triclinic KNa3TiO4 (P-1, no. 2) by r2SCAN meta-GGA → calculated smallest direct gap 4.07 eV
tetragonal Sc5Mg2Rh2Pd (P4/mbm, no. 127) by r2SCAN meta-GGA → Drude plasma frequency 2.62 eV, RMS Fermi velocity 2.51 ×10⁵ m/s, resistivity–mean free path product (ρλ) 21.5 ×10⁻¹⁶ Ω m², lowest Drude plasma frequency 1.95 eV, ħω_p (max) 3.60 eV, ρλ along the most favorable axis 14.9 ×10⁻¹⁶ Ω m²
ZnWO4 (P2/c), +1% uniaxial strain along [010] by HSE06 hybrid DFT → frequency of the lowest Γ-point optical mode (negative values denote imaginary frequencies) 82.14 cm-1
triclinic SrCa16Cu31O63F (P1, no. 1) by r²SCAN+U → average volume per atom 11 A^3/atom
orthorhombic ordered Ba0.25Sr0.75S0.25Se0.75 (Pmmm, no. 47) by rMS-RPBEl → average volume per atom 33 A^3/atom
Rb2PdAs2 (Cmcm) by r2SCAN meta-GGA → high-frequency dielectric constant 6.88
orthorhombic Y2NiRh2Si3 (Amm2, no. 38) by r2SCAN meta-GGA → bare conduction-electron plasma energy Ep 3.97 eV, unscreened plasma energy (minimum over polarisation directions) 3.41 eV, lowest plasmon energy 16.67 eV, negative of the ratio of the real to the imaginary part of the permittivity at 633 nm 0.14, solar absorptance αs (opaque) 44 %, daylight transmittance of a 10 nm film 34 %
tetragonal AgMg2InTe4 (I-42m, no. 121) by r²SCAN+rVV10 (remark: without LO-TO splitting) → highest optical phonon frequency at Γ 258 cm-1
Pnma SrRuO3(010) on Fm-3m Ba2MgWO6(100) by r²SCAN+rVV10 → minimum atom–atom distance between film and substrate 1.93 Å, interface dipole barrier 2.72 eV
monoclinic ordered CuAlSe0.5S1.5 (C2, no. 5) by r2SCAN meta-GGA → vibrational free energy at 50 K 43 meV atom⁻¹, vibrational free energy at 100 K 40 meV atom⁻¹, vibrational free energy at 200 K 25 meV atom⁻¹, vibrational free energy at 298 K 0.0 meV atom⁻¹, vibrational free energy at 600 K -116 meV atom⁻¹, vibrational free energy at 1000 K -328 meV atom⁻¹
rhombohedral Zr2CuGa3 (R-3m, no. 166) by r2SCAN meta-GGA → near-Fermi-level density of states (DOS, window half-width ≈ 0.2 eV) 0.495 states/eV per atom
NaInS2 (R-3m) by r2SCAN meta-GGA → average QTAIM atomic volume of Na 9.3 Å3, average QTAIM atomic volume of In 15.0 Å3, average QTAIM atomic volume of S 29.8 Å3
rhombohedral V3Mn2Al2 (R-3m, no. 166), neutral vanadium vacancy (Vac(V)) (4-fold site), 28-atom cell, chemical potentials of the pure elements by BLYP (remark: doubtful: it includes the strain energy of another functional's geometry) → formation energy E_f 1.3 eV
hexagonal Fe3GaGe2 (P6/mmm, no. 191) by r2SCAN meta-GGA (remark: without LO-TO splitting) → highest optical phonon frequency at Γ 315 cm-1
trigonal Cd3Zn3S2Se4 (P3m1, no. 156) by r2SCAN meta-GGA → frequency of the lowest Γ-point optical mode (negative values denote imaginary frequencies) 24.52 cm-1
Y2MgIr2 (C2/c) by r2SCAN meta-GGA → bare conduction-electron plasma energy Ep 2.28 eV, unscreened plasma energy (minimum over polarisation directions) 2.14 eV, lowest plasmon energy 12.68 eV, solar absorptance αs (opaque) 47 %, daylight transmittance of a 10 nm film 26 %, spectral width of the hyperbolic regime 0.00 eV